Formula; Symmetry; System; Method; Result
LaGaTeSe; Pm; -; HSE06 hybrid DFT; computed lowest direct band-gap energy E_dir 1.304 eV
Ba6NO3F2; C2/m, No. 12; neutral Ba monovacancy (site 2 of 2), pure-element reservoirs, 36-atom supercell; SevenNet-l3i5 (machine-learned potential); defect formation enthalpy ΔHf 0.6 eV
YZr2Co2; I4/mmm, No. 139; -; r²SCAN + SOC; "magnetocrystalline anisotropy energy per unit volume -0.018 MJ/m³; magnetocrystalline energy -0.0055 meV per magnetic atom"
MnCoNiZn; F-43m, No. 216; -; r2SCAN meta-GGA; "Co–Zn nearest-neighbor distance 2.48 Å; Mn–Co nearest-neighbor distance 2.48 Å; Mn–Ni nearest-neighbor distance 2.48 Å"
Ta2Co2Pd; P4/mbm, No. 127; -; r2SCAN meta-GGA; "ratio of absorption cross-section to particle volume for a small sphere suspended in water at wavelengths of 400 to 700 nm 9.4 μm²/μm³; ratio of absorption cross-section to particle volume for a small sphere suspended in water at wavelengths of 700 to 1350 nm 4.3 μm²/μm³"
Na2Nb4O7(SeO3)4; P-1, No. 2; -; r2SCAN meta-GGA; "elastic constant C11 125 GPa; elastic constant C12 37.3 GPa; elastic constant C13 32.9 GPa; elastic constant C22 134 GPa; elastic constant C23 24.3 GPa; elastic constant C33 149 GPa"
La2Ir4ZnP3; P-4m2, No. 115; -; r2SCAN meta-GGA; mean interband ε″ (800–2500 nm) 21
TlGaNpBr6; P4_2nm, No. 102; -; r²SCAN+U; "E above hull 180 meV/atom; ρ_calc 4.62 g/cm3"